{"compound": "Ba2Cu2ZrSe5", "space_group": "C2/m", "method": "r2SCAN+rVV10", "rigidity modulus [GPa]": 29.4, "Young's modulus [GPa]": 74.5, "Poisson's ratio (μ)": 0.27, "theoretical density [g/cm3]": 5.98, "bulk modulus of elasticity [GPa]": 53.4, "universal anisotropy": 0.51}
{"compound": "alpha-Nb2C", "space_group": "Pnma", "method": "HSEsol", "E_f [eV per atom]": -0.7, "observed": "Nb2C (phase not stated): formation enthalpy = -45.4 kcal/mol (298 K)"}
{"compound": "Ti4CN3", "space_group": "Pm-3m", "method": "r²SCAN", "E_f [eV per atom]": -1.7}
{"compound": "RuIrGa2", "space_group": "P4/mmm", "method": "PET-OMAD-S (machine-learned potential)", "E_f [eV per atom]": -0.4}
{"compound": "SrCaTi2O6", "space_group": "Pmn21", "system": "on the lattice of SrCaZr2O6", "method": "GGA-PBEsol", "computed band gap [eV]": 2.5}
{"compound": "ScRuSi2", "space_group": "Pnma", "method": "r²SCAN", "bulk modulus [GPa]": 137}
{"compound": "V8Ga", "space_group": "I4/mmm", "method": "r²SCAN", "rigidity modulus [GPa]": 49.9, "Young's modulus [GPa]": 135, "Poisson's ratio (μ)": 0.35, "theoretical density [g/cm3]": 6.50, "universal anisotropy": 0.22}
{"compound": "Os4AlSi3", "space_group": "P4/mmm", "method": "r²SCAN", "r.m.s. velocity on the Fermi surface [10⁵ m/s]": 7.73, "plasma frequency for light polarized along a [eV]": 6.19, "plasma frequency for light polarized along b [eV]": 6.19, "plasma energy along the c direction [eV]": 5.52}
{"compound": "a-Si0.311C0.27N0.419:H (26 at.% H, mass density 2.621 g cm⁻³)", "method": "r²SCAN", "remark": "a learned potential made the glass", "dielectric constant κ (static)": 7.331}
{"compound": "Ag2CdSiSe3S", "space_group": "Cm", "system": "fluorine dopant on a selenium site (F_Se), 2a site at x = 0.67, y = 0, z = 0.24, growth conditions giving the lowest defect formation energy", "method": "r2SCAN+rVV10 with HSE06 band edges", "remark": "further charges may be stable", "midgap formation energy [eV]": 1.30}
{"compound": "GaAsSiO", "space_group": "P4/nmm", "system": "fixed CrAsSiO cell", "method": "DFT-LDA", "computed band gap [eV]": 0.0}
{"compound": "Y3Si5 on Si(110), with segregated Ir", "method": "r²SCAN", "interfacial energy γ [J m-2]": 0.28}